{"compound": "IrCu₃Ac₄O₁₂", "space_group": "P2/m", "method": "r2SCAN", "unit cell volume [Å³]": 254.8, "number of formula units Z": 1}
{"compound": "AuCl (aurous chloride)", "space_group": "I4₁/amd", "method": "PBE", "unit cell volume (16 atoms) [Å³]": 452.9, "volume per atom [Å³]": 28.30}
{"compound": "CdAg₂SiSTe₃", "space_group": "P1", "method": "HSE06", "unit cell volume [Å³]": 467.1, "number of formula units Z": 2, "volume per atom [Å³]": 29.19}
{"compound": "Ga₁₂IrLa₄", "space_group": "Im3̄m", "method": "r2SCAN", "unit cell volume (Z = 2) [Å³]": 697.0}